Computed values

We ran r²SCAN on Pd9Zr2Hf (P4/mmm) and found that its maximum ρλ over the transport axes is 45.1 ×10⁻¹⁶ Ω m².